Simulation summary

HfO6Pb2Ru (C2/m) / SevenNet-l3i5 (machine-learned potential) / unit cell volume: 267.6 Å³ / number of atoms in the cell: 20
Pb3SnSe4 (P4/mmm) / PBEsol / unit cell volume: 222.9 Å³ / number of formula units Z: 1
CsLiTiF6 (P312) / r²SCAN / unit cell volume: 154.9 Å³ / number of formula units Z: 1
Ni3Pd2PtSi3 (Amm2) / PET-OMAD-S (machine-learned potential) / unit cell volume (Z = 2): 222.4 Å³
RbBe2NpCl8 (R-3) / r2SCAN+rVV10 / unit cell volume (hexagonal axes): 896.8 Å³ / number of formula units Z: 3
InAg3Sb (Pmmn) / PET-OMAD-S (machine-learned potential) / unit cell volume (10 atoms): 201.3 Å³
HgTe (F-43m) / r²SCAN / unit cell volume: 284.5 Å³ / number of formula units Z: 4
Au3Rb5S4 (C2) / PBEsol / unit cell volume (Z = 2): 847.9 Å³
Cu2Ge2Ho (I4/mmm) / r²SCAN / unit cell volume: 164.7 Å³ / number of formula units Z: 2
NbMo2Ru (Ama2) / HSE06 / unit cell volume (Z = 4): 248.9 Å³
KNa4I5 (R-3m) / LDA / unit cell volume (hexagonal axes, 30 atoms): 982.8 Å³
ordered LuSe0.8S0.2 (I4/mmm) / PET-OMAD-S (machine-learned potential) / unit cell volume: 425.9 Å³ / number of atoms in the cell: 20 / volume per atom: 21.30 Å³
BaPtMnGa (Cm) / PBEsol / unit cell volume: 189.4 Å³ / number of atoms in the cell: 8
CoNi5 (P2/m) / PET-OMat-S (machine-learned potential) / unit cell volume (6 atoms): 64.66 Å³
C10H6N4O4 (Fmmm) / r2SCAN+D3(BJ) / unit cell volume: 903.2 Å³ / number of atoms in the cell: 96
CuAu-I Ga0.5Al0.5As / PBEsol / unit cell volume (4 atoms): 91.99 Å³